{"compound": "Ru2RhNiAl4", "space_group": "P4mm", "method": "DFT-r2SCAN", "volume of the conventional unit cell (Z = 1) [Å³]": 103.3}
{"compound": "orthorhombic Cu4Ge4Hf2Sc", "space_group": "Immm", "method": "DFT-r2SCAN", "volume of the conventional unit cell [Å³]": 341.7, "number of atoms in the cell": 22}
{"compound": "orthorhombic In3Pt2ScY2", "space_group": "Amm2", "method": "DFT-r2SCAN", "volume of the conventional unit cell (16 atoms) [Å³]": 357.0}
{"compound": "C18H15N5O", "space_group": "P-1", "method": "r2SCAN+rVV10", "volume of the conventional unit cell (78 atoms) [Å³]": 737.1, "volume per atom [Å³]": 9.450}
{"compound": "orthorhombic Si2TiV", "space_group": "Pmm2", "method": "DFT (LDA)", "volume of the conventional unit cell [Å³]": 53.60, "number of formula units Z": 1}
{"compound": "Pd5SnTeSe", "space_group": "Cmmm", "method": "r2SCAN+D3(BJ)", "volume of the conventional unit cell [Å³]": 604.6, "number of atoms in the cell": 32}
{"compound": "cubic Co2InMn", "space_group": "Fm-3m", "method": "DFT-PBEsol", "volume of the conventional unit cell (Z = 4) [Å³]": 203.8, "volume per atom [Å³]": 12.74}
{"compound": "monoclinic Si2Sn", "space_group": "Cm", "method": "DFT-PBEsol", "volume of the conventional unit cell (24 atoms) [Å³]": 585.4}